At the LDA level, hexagonal Sr₃FeN₃ (space group P6₃/m) shows a unit-cell volume of 248.3 Å³, a number of formula units Z of 2 and a volume per atom of 17.74 Å³.
According to PET-OMat-S (machine-learned potential), trigonal Li₂ThBi₂ (space group P3̄m1) has a unit-cell volume of 143.8 Å³ and a number of atoms in the cell of 5.
At the PET-OMat-S (machine-learned potential) level, Hf2S (space group P63/mmc) shows a unit-cell volume (Z = 2) of 116.9 Å³.
At the PBEsol+D3(BJ) level, cubic Na₄BrF₃ (space group Pm3̄m) shows a unit-cell volume (8 atoms) of 128.7 Å³ and a volume per atom of 16.09 Å³.
According to LDA, rock-salt chromium nitride (remark: not the ground state) has a unit-cell volume (8 atoms) of 63.54 Å³ and a volume per atom of 7.942 Å³.
At the PBEsol level, monoclinic GaAlSbAs (space group Pm) shows a unit-cell volume (8 atoms) of 206.4 Å³.
At the GFN1-xTB (tight binding) level, triclinic InGa₃P₂As₂ (space group P1) shows a unit-cell volume of 188.9 Å³ and a number of formula units Z of 1.
At the PBE level, tetragonal thallium gallium diselenide (space group I4/mcm) shows a unit-cell volume (16 atoms) of 441.7 Å³.
According to vdW-DF2, SrB6 (space group Pm-3m) has a unit-cell volume of 75.04 Å³, a number of atoms in the cell of 7 and a volume per atom of 10.72 Å³.
According to r²SCAN, hexagonal GdGaAl (space group P6̄m2) has a unit-cell volume of 65.43 Å³ and a number of atoms in the cell of 3.
At the LDA level, cubic Ag₃Sn (space group Fm3̄m) shows a unit-cell volume of 283.4 Å³ and a number of formula units Z of 4.
At the r²SCAN level, monoclinic Ca₂InSbO₆ (space group C2/m) shows a unit-cell volume (Z = 2) of 252.8 Å³.
According to r²SCAN, La2SnSe (space group R-3m) has a unit-cell volume (hexagonal axes, 12 atoms) of 390.1 Å³ and a volume per atom of 32.51 Å³.
At the PBEsol level, half-Heusler LuNiBi (space group F-43m) shows a unit-cell volume of 251.2 Å³ and a number of formula units Z of 4.
According to r²SCAN, orthorhombic CdHg₃Se₄ (space group Pmn2₁) has a unit-cell volume of 472.5 Å³ and a number of formula units Z of 2.
According to r²SCAN, orthorhombic Ba₃Zn₇O₁₀ (space group Cmc2₁) has a unit-cell volume of 1098 Å³ and a number of formula units Z of 4.
At the r²SCAN+D3(BJ) level, Na4H4TeS3 (space group Cm) shows a unit-cell volume of 422.3 Å³ and a number of formula units Z of 2.
According to r²SCAN, cubic HfZrCo₄ (space group F4̄3m) has a unit-cell volume of 317.2 Å³, a number of formula units Z of 4 and a volume per atom of 13.22 Å³.
At the PBEsol level, trigonal Ti₄Al₂CN (space group P3̄m1) shows a unit-cell volume (8 atoms) of 106.3 Å³ and a volume per atom of 13.29 Å³.
According to PBE, ZnTe (space group P63mc) has a unit-cell volume (8 atoms) of 236.4 Å³ and a volume per atom of 29.55 Å³.
According to r²SCAN, cubic Ca₄Po₃S (space group Pm3̄m) has a unit-cell volume of 257.8 Å³ and a number of formula units Z of 1.
According to HSE06, ZnBe2S3 (space group Imm2) has a unit-cell volume (12 atoms) of 192.0 Å³ and a volume per atom of 16.00 Å³.
At the PET-MAD-S 1.6 (machine-learned potential) level, orthorhombic BaSrGe₂ (space group Pmc2₁) shows a unit-cell volume of 247.9 Å³, a number of formula units Z of 2 and a volume per atom of 30.99 Å³.
According to r²SCAN, tetragonal Zr₃BiTe (space group P4/nmm) has a unit-cell volume of 268.6 Å³ and a number of formula units Z of 2.
According to r²SCAN, hexagonal TeSe (space group P6₃mc) has a unit-cell volume (4 atoms) of 181.9 Å³ and a volume per atom of 45.46 Å³.
According to r²SCAN+rVV10, CuZnGe3P5 (space group P1) has a unit-cell volume of 192.5 Å³ and a number of atoms in the cell of 10.
At the r²SCAN+D4 level, orthorhombic boron oxyfluoride (space group Pmn2₁) shows a unit-cell volume (Z = 2) of 52.38 Å³.
At the r²SCAN level, cubic barium aluminum niobate (space group Fm3̄m) shows a unit-cell volume (40 atoms) of 507.4 Å³.
At the r²SCAN level, orthorhombic V₃Pt₅ (space group Cmmm) shows a unit-cell volume of 229.6 Å³, a number of atoms in the cell of 16 and a volume per atom of 14.35 Å³.
According to r²SCAN, monoclinic Ag₄TeSeS₄ (space group Cm) has a unit-cell volume of 398.8 Å³, a number of atoms in the cell of 20 and a volume per atom of 19.94 Å³.
At the r²SCAN+rVV10 level, GdSbTe3 (space group R3m) shows a unit-cell volume (hexagonal axes, 15 atoms) of 505.8 Å³.
At the PET-OMat-S (machine-learned potential) level, W2MoSi2 (space group P4/mbm) shows a unit-cell volume (10 atoms) of 145.7 Å³.